Simulation summary

WC run on zinc-blende AlP [F4̄3m] finished: empirical-model Hv = 6.871 GPa, longitudinal sound velocity vl (polycrystalline) = 7.902 km/s, isotropic aggregate VS = 4.430 km/s, Debye temperature from elastic wave velocities = 534.1 K [measured: Knoop hardness = 500 kgf/mm², or 4.9 GPa (zincblende), Debye temperature = 687 K (300 K)]
GFN1-xTB (tight binding) run on B₈P₇N [P3m1] finished: empirical-model Hv = 22.24 GPa, longitudinal sound velocity vl (polycrystalline) = 11.23 km/s, isotropic aggregate VS = 7.053 km/s, Debye temperature from elastic wave velocities = 1036 K